{"formula": "rhombohedral GaBO3(10-14)/cubic CaO(100) interface", "xc": "r2SCAN+rVV10 with HSE06 band edges", "VBO (GaBO3 − CaO) [eV]": -3.32, "CBO (GaBO3 − CaO) [eV]": -2.32}
{"formula": "ZnTi(SO4)3", "sg": "R3c", "case": "holes", "xc": "HSE06 with spin–orbit coupling", "remark": "The holes are so heavy that they may hop rather than move in bands, which the calculation assumes", "Seebeck coefficient at 600 K and a carrier concentration of 1e+18 cm⁻³ [uV/K]": 858, "Seebeck coefficient at 600 K and a carrier concentration of 1e+19 cm⁻³ [uV/K]": 659, "Seebeck coefficient at 600 K and a carrier concentration of 1e+20 cm⁻³ [uV/K]": 461, "Seebeck coefficient at 600 K and a carrier concentration of 1e+21 cm⁻³ [uV/K]": 262}
{"formula": "SbSeCl", "sg": "Pnma, #62", "xc": "HSE06", "calculated energy gap [eV]": 2.1}
{"formula": "NbAgRb2S4", "sg": "Fddd, #70", "case": "substitutional Fe impurity at the Nb site (Fe_Nb)", "xc": "r2SCAN+rVV10 with HSE06 band edges", "zero-phonon transition energy for electron capture by the q = 0 defect [eV]": 1.63, "E_rel (e⁻ capture at q = 0) [eV]": 0.46, "mean phonon energy ħω for electron capture at q = 0 [meV]": 38, "lower limit on the Huang–Rhys factor for electron capture by a center of charge 0": 12.2, "classical barrier for nonradiative electron capture in the 0 charge state [eV]": 0.74, "PL peak position for radiative electron capture by the 0 charge state [eV]": 1.17}
{"formula": "Co3PtCu4", "sg": "P2/m", "case": "-1.6% biaxial strain in the (001) plane", "xc": "PET-OMat-S (machine-learned potential)", "E_strain [meV per atom]": 3.137, "half-trace of the in-plane stress tensor (compression negative) [GPa]": -2.728}
{"formula": "PdMg2", "sg": "P-3m1, #164", "xc": "PET-OMat-S (machine-learned potential)", "softest optical mode frequency at q = 0 (negative if unstable) [cm-1]": 56.90}
{"formula": "PtHfSi", "sg": "Pnma, #62", "case": "Si 2p core level, reference: silicon, in space group 227", "xc": "r²SCAN", "core-electron binding energy (CEBE) measured from the Fermi level [eV]": 99.29, "binding energy shift ΔE_B [eV]": 0.50, "initial-state component of the XPS chemical shift [eV]": 0.55, "BE shift due to core-hole screening [eV]": -0.05}
{"formula": "RuZnTeO6", "sg": "P42nm, #102", "xc": "r²SCAN", "calculated energy gap [eV]": 0.8}